formula	symmetry	functional	result
Sc₂Rh₅AuB₂	P4/mbm	r²SCAN	interband ε2 at 3 eV 14; interband ε2 at 5 eV 10
LaIrPtSn₂	P4/nmm	r²SCAN	interband ε2 at 3 eV 8.8; interband ε2 at 5 eV 7.9
YNi₄As₂	P4₂/mnm	r²SCAN	interband ε2 at 3 eV 9.6; interband ε2 at 5 eV 9.3
LaCu6	P21/c	r²SCAN	interband ε2 at 0.5 eV 108; interband ε2 at 0.75 eV 71; interband ε2 at 1 eV 48; interband ε2 at 1.25 eV 31; interband ε2 at 1.5 eV 24; interband ε2 at 2 eV 16